Simulation summary

According to r2SCAN, Nb2 Ni1 O6 in C2/m has a volume of the unit cell (Z = 2) of 217.2 Å³.

According to r2SCAN+rVV10, In3 Ni2 in P3̄m1 has a unit-cell volume of 86.78 Å³ and a number of atoms in the cell of 5.

At the SevenNet-l3i5 (machine-learned potential) level, B2 Fe1 Mo2 in P4/mbm shows a unit-cell volume of 105.3 Å³ and a number of formula units Z of 2.

At the rev-vdW-DF2 level, Ge1 Pd3 Sr2 in R3̄m shows a unit-cell volume (hexagonal axes) of 366.1 Å³ and a number of atoms in the cell of 18.